DFT results

Within optB86b-vdW, cubic EuF2 is found to have a local spin moment on Eu of 6.71 μB.